{"compound": "Zn4Rh5W", "space_group": "P4/mmm", "method": "DFT (r2SCAN)", "W 5d orbital occupancy per atom": 4.8, "W 5d-band center vs. EF (occupied states) [eV]": -2.99, "Rh 4d orbital occupancy per atom": 8.6, "Rh 4d-band center vs. EF (occupied states) [eV]": -2.36, "Zn 3d orbital occupancy per atom": 10, "Zn 3d-band center vs. EF (occupied states) [eV]": -6.85}
{"compound": "Be2BO3F", "space_group": "R-3c", "system": "hole-type charge carriers", "method": "HSE06 + spin-orbit coupling", "peak relaxation-time-normalized power factor at 300 K [×10¹⁰ W/(m K² s)]": 13, "peak relaxation-time-normalized power factor at 600 K [×10¹⁰ W/(m K² s)]": 32, "peak relaxation-time-normalized power factor at 900 K [×10¹⁰ W/(m K² s)]": 45}
{"compound": "LN", "space_group": "Pbcm", "method": "r2SCAN shifted to the HSE06 gap", "lowest photon energy with direct absorption coefficient α_dir ≥ 1 μm⁻¹ [eV]": 4.48, "calculated absorption onset relative to the band gap [eV]": 0.16, "lowest photon energy with direct absorption coefficient α_dir ≥ 10 μm⁻¹ [eV]": 4.68, "direct-transition absorption coefficient α(589 nm) [per μm]": 0.00, "photovoltaic efficiency limit of a 0.5 μm film from direct optical transitions [%]": 0.0}
{"compound": "YAlO3(001)/Nb2O5(100) heterojunction", "method": "r2SCAN+rVV10 with HSE06 band edges", "band offset VBM(YAlO3) − VBM(Nb2O5) [eV]": 0.00, "band offset CBM(YAlO3) − CBM(Nb2O5) [eV]": 3.25}
{"compound": "Bi4YLa3", "space_group": "Cmmm", "method": "r2SCAN+rVV10", "La 5d orbital occupancy per atom": 2.0, "La 4f orbital occupancy per atom": 0.2, "La 4f-band center vs. EF (occupied states) [eV]": -1.23, "Y 4d orbital occupancy per atom": 1.8, "Bi 6s orbital occupancy per atom": 1.6, "Bi 6s-band center vs. EF (occupied states) [eV]": -10.35}
{"compound": "Au3AlSbAs", "space_group": "P21/m", "method": "TM", "average DOS within approximately ±0.4 eV of the Fermi level [states/eV per atom]": 0.388}
{"compound": "monoclinic bismuth trioxide", "method": "r2SCAN+D3", "formation enthalpy [eV per atom]": -1.32, "expt.": "formation enthalpy = -577 kJ/mol, or -1.196 eV/atom (298 K)"}
{"compound": "CsYCd2Br8", "space_group": "C2/m", "method": "r2SCAN + spin-orbit coupling", "hole-band spin splitting [meV]": 0.00, "spin-splitting parameter α of the valence band [eV Å]": 0.00, "CB spin splitting [meV]": 0.00, "CB spin-splitting coefficient α [eV Å]": 0.00}